Computed values

As measured, Y2Mo3O12 (tetragonal, P-421m) has a density of 4.79 g/cm³. Within r²SCAN, orthorhombic Y2Mo3O12 (Pbcn) is found to have an energy above hull of 8 meV/atom, a cohesive energy of 6.20 eV/atom and a density of 3.08 g/cm³.
Within r2SCAN+rVV10, C16H14N2O6S2 (P21/c) is found to have an energy above hull of 266 meV/atom, a cohesive energy of 4.98 eV/atom and a density of 1.63 g/cm³.